Simulation summary

crystal, space group, method, result, experimental value
ordered Ba0.5Ca0.5O2, P-1, DFT-r2SCAN, energy above hull 72 meV/atom; cohesive energy 4.63 eV/atom; density 4.43 g/cm³, -
brownmillerite-type dicalcium ferrite, -, r²SCAN+U, energy above hull 0.0 meV/atom; density 4.03 g/cm³, density = 4.01 g/cm³
C13H11Br2NO3S2, P-1, r²SCAN+rVV10, energy above hull 264 meV/atom; cohesive energy 4.82 eV/atom; density 1.99 g/cm³, -
Li2FePuO6, R3, r²SCAN+U, energy above hull 41 meV/atom; density 6.38 g/cm³; formation energy with spin-orbit coupling -2.295 eV/atom, -
LaF3, P63cm, DFT-r2SCAN, energy above hull 0.0 meV/atom; cohesive energy 6.15 eV/atom; density 5.95 g/cm³, "LaF3 (P-3c1): cohesive energy = 6.13 eV per atom (heats of formation), density = 5.9 g/cm³ (293 K)"
AgBiCo2F8, Cmmm, r²SCAN+U, energy above hull 89 meV/atom; density 5.57 g/cm³; formation energy with spin-orbit coupling -2.119 eV/atom, -
CsAlSnF6, Cm, DFT-r2SCAN, energy above hull 28 meV/atom; cohesive energy 4.63 eV/atom; density 4.11 g/cm³; formation energy with spin-orbit coupling -3.205 eV/atom, -
Rb2BaIrO5, Immm, DFT-r2SCAN, energy above hull 4 meV/atom; cohesive energy 4.42 eV/atom; density 6.30 g/cm³; formation energy with spin-orbit coupling -1.671 eV/atom, -